Simulation summary

formula	symmetry	method	Sc phonon band center [cm-1]	Ta phonon band center [cm-1]	Si phonon band center [cm-1]	O phonon band center [cm-1]
tetragonal O<sub>8</sub>ScSi<sub>2</sub>Ta	No. 119	r2SCAN	297	185	600	519